{"formula": "BaSrPdAg", "sg": "Amm2", "case": "+2% biaxial strain in the (001) plane", "xc": "r2SCAN+SOC", "density of states within about 0.2 eV of the Fermi level [states/eV per atom]": 0.513, "mean Fermi velocity [10⁵ m/s]": 4.848, "energy relative to the unstrained cell [meV/atom]": 3.785, "mean in-plane stress, positive in tension [GPa]": 0.946}